cubic VFe₄Rh [F4̄3m]; r²SCAN; imaginary part of the dielectric constant due to interband transitions at 3 eV 19; imaginary part of the dielectric constant due to interband transitions at 5 eV 7.1
Lu3Cu4Si4 [Immm]; r²SCAN; incompressibility 122 GPa
triclinic Gd₃Lu₅O₁₂ [P1]; r²SCAN; electron m* at 12° relative to [011] 0.53 m0; electron m* at 9° relative to [110] 0.54 m0; electron m* at 7° relative to [101] 0.55 m0
monoclinic LaBi₃Te₆ [P2₁/m], native bismuth interstitial (Biᵢ), in the growth that favours it most; r2SCAN+rVV10 with HSE06 band edges; formation energy E_f of the defect with charge +3 for a Fermi level at the top of the valence band -0.33 eV; formation energy E_f of the defect with charge +1 for a Fermi level at the top of the valence band 0.56 eV
monoclinic EuCu₂Sn₂ [C2/m], (100) facet, Sn-terminated, with Cu beneath; r²SCAN; work function 4.54 eV
glassy Fe₅₆Co₂₀Si₈B₁₆; r²SCAN (remark: a learned potential made the glass); harmonic vibrational heat capacity per unit mass at 100 K 0.231 J/(g K); harmonic vibrational heat capacity per unit mass at 150 K 0.332 J/(g K); harmonic vibrational heat capacity per unit mass at 200 K 0.393 J/(g K); harmonic vibrational heat capacity per unit mass at 250 K 0.431 J/(g K); harmonic vibrational heat capacity per unit mass at room temperature 0.456 J/(g K); harmonic vibrational heat capacity per unit mass at 400 K 0.485 J/(g K)
tetragonal ZrSiSb [P4/nmm]; r²SCAN; calculated electronic band gap Eg with SOC included 0.00 eV
triclinic W₂Al₃Ge [P1]; r²SCAN; C44 75.7 GPa; C55 55.3 GPa; C66 131 GPa; C14 -1.8 GPa; C15 7.4 GPa; C16 1.7 GPa